First-principles data

Pb3 Se1 Y1 Zr4 in Cmcm / DFT-r2SCAN / conventional cell volume (Z = 4): 835.6 Å³
Ba2 O1 S1 in P4/mmm / DFT-r2SCAN / conventional cell volume (4 atoms): 111.8 Å³ / volume per atom: 27.96 Å³
CsLaP4O12 in P21 / DFT-PBEsol / conventional cell volume (36 atoms): 590.8 Å³
Pt2 Si2 Y1 in P4/nmm / DFT-PBEsol / conventional cell volume: 168.8 Å³ / number of atoms in the cell: 10
Co1 Ir1 Sc2 in Fm-3m / DFT-PBEsol / conventional cell volume: 248.5 Å³ / number of formula units Z: 4 / volume per atom: 15.53 Å³
Al1 N1 Ta1 in P4/nmm / r2SCAN-L / conventional cell volume (6 atoms): 79.10 Å³
Au3InSb2 in I4/mmm / DFT-r2SCAN / conventional cell volume: 278.3 Å³ / number of atoms in the cell: 12
C11H20N2O3 in P1 / r2SCAN+rVV10 / conventional cell volume: 290.5 Å³ / number of atoms in the cell: 36 / volume per atom: 8.070 Å³